First-principles data

Crystal & Space group & Theory & Film k at 248 nm & Refractive index n of the film at 248 nm \\
\hline
AsSeTm & P4/nmm, #129 & r2SCAN+rVV10, with independent particles & 1.95 & 2.67 \\